MACE-MPA-0 (machine-learned potential) gives Mo5NbZr2 in C2/m a unit cell volume (Z = 2) of 278.3 Å³.
r²SCAN predicts that Mg2Sc2O5 in P63/mmc has a unit cell volume (18 atoms) of 219.1 Å³.
r²SCAN predicts that Sc3BAlN5 in Cm has a unit cell volume of 209.8 Å³, a number of atoms in the cell of 20 and a volume per atom of 10.49 Å³.
MS0 predicts that AgLuSr2F8 in I4/mmm has a unit cell volume (Z = 2) of 364.3 Å³.